According to r2SCAN + SOC, rhombohedral YNi9In2 [R-3m, rhombohedral] has a MAE/V of -0.18 MJ/m³, a magnetic anisotropy energy (MAE) of -0.020 meV per magnetic atom and a magnetic polarization J (spin only) of 0.22 T. According to r²SCAN, orthorhombic Zr3Pd [Cmcm, orthorhombic] has a width of the energy range where the principal components of Re ε differ in sign of 0.00 eV and an average interband dielectric loss factor ε″ over the 800–2500 nm band of 50. According to r2SCAN+rVV10, triclinic RbAg2AsCl8 [P-1, triclinic] has a shortest As–Cl distance of 2.39 Å, a shortest Ag–Cl distance of 2.42 Å and a shortest Rb–Cl distance of 3.26 Å. At the r2SCAN+rVV10 level, monoclinic VTe3 [P21/m, monoclinic] (remark: metallic, and in good metals electrons carry most of the heat) shows a B/G of 1.73, a speed of longitudinal sound waves of 2.42 km s⁻¹, a shear wave velocity of 1.38 km s⁻¹, a vm of 1.54 km s⁻¹, a Debye temperature (ΘD) of 151 K and a minimal lattice thermal conductivity (k_min) of 0.31 W/m-K.